compound, symmetry, case, method, result
Ca4PNSe, Cmcm, conduction electrons, HSE06 + SOC, "S (600 K, doping 1e+18 cm⁻³) -478 uV/K; S (600 K, doping 1e+19 cm⁻³) -283 uV/K; S (600 K, doping 1e+20 cm⁻³) -114 uV/K"
Sc2Ni3Ge, R-3m, -, DFT (r2SCAN), plasma frequency ωp 4.39 eV; RMS Fermi velocity 4.53 ×10⁵ m/s; ρλ 12.1 ×10⁻¹⁶ Ω m²; minimum unscreened plasma frequency 3.60 eV; largest principal value of ωp 5.65 eV; resistivity × MFP along the best axis 8.04 ×10⁻¹⁶ Ω m²